First-principles data

* Ba3PdAs4 (Immm): HSE06 hybrid DFT computed Eg^dir 0.23 eV, computed band-gap energy (incl. SOC) 0.20 eV, computed direct gap Eg,dir with spin-orbit coupling included 0.24 eV